Computed values

Cs₃TbTm₂Te₆ (space group C2/m, #12) was studied in r²SCAN+rVV10 (remark: 4f levels left out), where its energy above hull equals 1 meV/atom, its density equals 6.02 g/cm³ and its formation energy with spin-orbit coupling equals -1.630 eV/atom.
ordered CaAs₀.₅P₀.₅ (space group P6̄m2, #187) was studied in r²SCAN+rVV10, where its electron effective mass equals 0.38 electron masses.
Ni₆SbTe₂ (space group I4mm, #107) was studied in r2SCAN meta-GGA, where its volume equals 15.2 Å³ per atom.
Co₅Ni₆Al (space group Pmmm, #47) was studied in r2SCAN meta-GGA, where its magnetic moment equals 1.05 μB per atom.
Within PBE0, a Zr substitutional on Hf paired with interstitial Li in monoclinic HfO₂ (space group P2₁/c, #14) (remark: some electrons of Zr_Hf–Li_i(0) may be the host's own) is found to have a transition level above valence band (+1/0) of 5.55 eV.
ordered AuIn₀.₅Ga₀.₅O₃ (space group C2/c, #15) was studied in r2SCAN meta-GGA, where its energy above hull equals 69 meV/atom, its cohesive energy equals 3.92 eV/atom, its density equals 9.40 g/cm³ and its formation energy with spin-orbit coupling equals -1.025 eV/atom.
Cu2CdSnSTe3 (space group Cm) (at 2 GPa) was studied in r2SCAN meta-GGA, where its lowest optical phonon at the zone centre (negative if imaginary) equals 44.12 cm⁻¹.
Within r2SCAN meta-GGA, FeCoSb₄ (space group P2/m, #10) (remark: metallic, and in good metals electrons carry most of the heat) is found to have a bulk over shear modulus of 1.28, a longitudinal sound speed of 4.74 km/s, a transverse sound speed of 2.93 km/s, a mean sound speed of 3.23 km/s, a Debye temperature of 352 K and a minimum lattice thermal conductivity of 0.79 W/(m K).
Within r²SCAN with HSE06 band edges, interstitial H in 3R-AgScO₂ (in equilibrium with the host's decomposition products) is found to have a formation energy with Fermi level at valence band top (charge +1) of 0.09 eV, a formation energy with Fermi level at valence band top (charge 0) of 2.65 eV and a formation energy with Fermi level at valence band top (charge -1) of 4.97 eV.
Within r²SCAN+U, Mn₅Si₄O₁₄ (space group P1̄, #2) is found to have a hole mass (at 4° from b) of 36 m_e.
Ni₁₂As₅ (space group I4/m, #87) was studied in r2SCAN meta-GGA, where its unscreened plasma energy of free electrons equals 3.15 eV, its least unscreened plasma energy over polarisations equals 2.90 eV, its lowest plasmon equals 19.28 eV, its plasmonic quality −ε1/ε2 at 633 nm equals 0.25, its sunlight absorbed by an opaque piece equals 42 % and its daylight through a 10 nm film equals 32 %.
Within r²SCAN+rVV10, Ba₄PdP (space group P2/m, #10) is found to have a formation energy of -0.68 eV per atom.
Within r²SCAN+rVV10 with HSE06 band edges, GaSe(0001) [P6̄m2] on top of Na₂PtO₂(001) [Immm], fit 3 is found to have a valence offset (film less substrate) of -0.549 eV and a conduction offset (film less substrate) of -1.96 eV.
HfP₂ (space group Pnma, #62) was studied in r2SCAN meta-GGA, where its shear modulus equals 94.0 GPa, its Young's modulus equals 229 GPa, its Poisson ratio equals 0.22, its density equals 8.11 g/cm³, its hydrostatic bulk modulus equals 136 GPa and its universal anisotropy index equals 0.17. In the lab, it shows a density of 8.165 g/cm³ (X-ray).
Mg₃MnO₄ (space group I4/mmm, #139) was studied in r²SCAN+U, where its electron effective mass equals 0.36 electron masses.
C2H5CdN3O5S (space group P-1) was studied in r²SCAN+rVV10 and r²SCAN, where its hole Frohlich coupling equals 13.2 and its mean longitudinal polar phonon equals 37 meV.
Within r2SCAN meta-GGA, FePS (space group P2₁/c, #14) (T = 600 K) is found to have a lattice thermal conductivity of 29 W/(m K), an isotopically pure lattice thermal conductivity of 30 W/(m K), a lattice thermal conductivity in 100 nm grains of 21 W/(m K), a lattice thermal diffusivity of 9.7 mm²/s, an isochoric heat capacity of 3.01 MJ/(m³ K) and a heat capacity weighted anharmonic linewidth percent of frequency of 0.34.
Within WC, Rh₂Pt (space group P3̄m1, #164) is found to have a calculated band gap of 0.00 eV.
Within r²SCAN+rVV10 with HSE06 band edges, an Al substitutional on Mg in Y₂MgSe₄ spinel (at the allowed chemical potentials that minimize its formation energy) is found to have a formation energy with Fermi level in mid gap of -0.32 eV.
Within r2SCAN meta-GGA, Ti₂V₂Al (space group I4/mmm, #139) is found to have a states at the Fermi level per eV per atom of its element (Ti 3d) of 0.91, a states at the Fermi level per eV per atom of its element (V 3d) of 0.89 and a states at the Fermi level per eV per atom of its element (Al 3p) of 0.22.
Within r²SCAN+SOC, hole transport in Y(CN₂)F (space group P2₁/m, #11) is found to have a Seebeck coefficient at 600 K (doping 1e+18 per cm³) of 684 μV/K, a Seebeck coefficient at 600 K (doping 1e+19 per cm³) of 486 μV/K, a Seebeck coefficient at 600 K (doping 1e+20 per cm³) of 293 μV/K and a Seebeck coefficient at 600 K (doping 1e+21 per cm³) of 142 μV/K.
Within r2SCAN meta-GGA, the CdSe(101̄0)/Er₃Si₅ interface is found to have an interface energy of -0.41 J/m².
SrCaCuF₆ (space group P3̄1c, #163) was studied in r2SCAN meta-GGA, where its calculated band gap equals 1.16 eV.
Within r²SCAN+rVV10 shifted to the HSE06 gap, C₆H₈Cu₂Mo₃N₆O₁₀ (space group P1̄, #2) is found to have a calculated onset above band gap of 0.00 eV, an onset of direct absorption at 10 per μm of 2.92 eV, a direct absorption at 589 nm of 0.00 per μm and an efficiency of an ideal solar cell 0.5 μm thick by direct absorption of 8.5 %.